First-principles data

## cubic Sc6Pd7Al16 intermetallic [Fm-3m], (111) surface plane
DFT-r2SCAN results
adsorption energy of whole CH4 in r2SCAN: -0.21 eV